crystal & functional & conventional cell volume [Å³] & number of atoms in the cell \\
\hline
14H-SiC & non-SCC DFTB (tight binding) & 295.2 & 28 \\